SevenNet-0 (machine-learned potential) predicts that BaY2O3 (#12) has a unit cell volume (12 atoms) of 198.6 Å³.
DFT (r2SCAN) gives Mo2CoNi2Si4 (#164) a unit cell volume of 124.4 Å³, a number of atoms in the cell of 9 and a volume per atom of 13.83 Å³.
r2SCANh gives SrCu2O2 (#141) a unit cell volume of 291.0 Å³ and a number of formula units Z of 4.
SG4 gives CsAgSe (#129) a unit cell volume of 176.3 Å³ and a number of atoms in the cell of 6.
HSE06+D3 predicts that HfTiZrS3Se3 (#146) has a unit cell volume (hexagonal axes, Z = 3) of 625.6 Å³.
MS-B86bl predicts that Ta4CoRh (#216) (remark: not the ground state; doubtful) has a unit cell volume of 406.1 Å³ and a number of formula units Z of 4.
r2SCAN+rVV10 gives lead disulfide (PbS2) (#164) a unit cell volume of 72.84 Å³ and a number of atoms in the cell of 3.
r2SCAN+rVV10 predicts that AgMgBe2AlTe5 (#1) has a unit cell volume (10 atoms) of 273.9 Å³ and a volume per atom of 27.39 Å³.